First-principles data

tetragonal Nb₂WTaSi₄Sb₄ [I4mm, tetragonal] by PBEsol+DMFT => electronic heat capacity coefficient 9.55 mJ/(mol K²)
rhombohedral MoNa₂Br₆ [R3̄, rhombohedral] by PBEsol+DMFT => electronic heat capacity coefficient 115.47 mJ/(mol K²)
tetragonal Ir₂MoHg [P4/mmm, tetragonal] by PBEsol+DMFT => electronic heat capacity coefficient 5.580 mJ/(mol K²)
LaFeCN [P4/nmm], at 15 GPa by PBEsol+DMFT => electronic heat capacity coefficient 4.264 mJ/(mol K²)
K2NiF4-type VSr₂O₄ by PBEsol+DMFT => electronic heat capacity coefficient 33.215 mJ/(mol K²)
rhombohedral CuCo [R3̄m, rhombohedral] by PBEsol+DMFT => electronic heat capacity coefficient 18.070 mJ/(mol K²)
B19 PtV by PBEsol+DMFT => electronic heat capacity coefficient 6.554 mJ/(mol K²)
orthorhombic Co₅Nb [Cmmm, orthorhombic], (100) surface, 5.3 Å film by PBEsol+DMFT => electronic heat capacity coefficient 125.76 mJ/(mol K²)
cubic VTa₃C₄ [Pm3̄m, cubic] by PBEsol+DMFT => electronic heat capacity coefficient 9.696 mJ/(mol K²)
tetragonal ZnFe₂RuC [P4/mmm, tetragonal], +2.4% uniaxial strain along [001] by PBEsol+DMFT => electronic heat capacity coefficient 86.45 mJ/(mol K²)
cubic Ti₃HfCN₃ [Pm3̄m, cubic] by PBEsol+DMFT => electronic heat capacity coefficient 7.736 mJ/(mol K²)
tetragonal FeMn₄Ta₅ [P4/mmm, tetragonal] by PBEsol+DMFT => electronic heat capacity coefficient 13.97 mJ/(mol K²)
FeZn3 [I4/mmm] by PBEsol+DMFT => electronic heat capacity coefficient 47.52 mJ/(mol K²)
tetragonal GaTlCr₄ [P4/nmm, tetragonal] by PBEsol+DMFT => electronic heat capacity coefficient 41.340 mJ/(mol K²)
monoclinic Ti₆Sb₂O [C2/m, monoclinic] by PBEsol+DMFT => electronic heat capacity coefficient 28.530 mJ/(mol K²)
tetragonal Co₂SrAs₂ [I4/mmm, tetragonal] by PBEsol+DMFT => electronic heat capacity coefficient 26.835 mJ/(mol K²)
Cr2GaC MAX phase [P63/mmc] by PBEsol+DMFT => electronic heat capacity coefficient 10.520 mJ/(mol K²); vs expt.: Sommerfeld coefficient 20.248 mJ/(mol K²) (Cr2AlC type, specific heat)
monoclinic CoLaC [P2₁/c, monoclinic], (001) surface, 11.1 Å film by PBEsol+DMFT => electronic heat capacity coefficient 5.898 mJ/(mol K²)
Ti4CO [I41md] by PBEsol+DMFT => electronic heat capacity coefficient 6.762 mJ/(mol K²)
orthorhombic Ti₂HfO [Cmmm, orthorhombic], (100) surface, 6.9 Å film by PBEsol+DMFT => electronic heat capacity coefficient 16.216 mJ/(mol K²)
tetragonal Zn₆NiMn [I4/mmm, tetragonal], at 12 GPa by PBEsol+DMFT => electronic heat capacity coefficient 9.080 mJ/(mol K²)
orthorhombic NbTi₂N₃ [Immm, orthorhombic] by PBEsol+DMFT => electronic heat capacity coefficient 6.462 mJ/(mol K²)
monoclinic Pt₂Ti₂S₅O₃ [Cm, monoclinic] by PBEsol+DMFT => electronic heat capacity coefficient 2.02 mJ/(mol K²)
Ta2Ti3N5 [P-6m2], on the lattice of Ta2W3N5 by PBEsol+DMFT => electronic heat capacity coefficient 27.69 mJ/(mol K²)